| crystal | symmetry | theory | incompressibility [GPa] |
|---|---|---|---|
| Sr5Ge2N6 | C2/c | r2SCAN+rVV10 | 85 |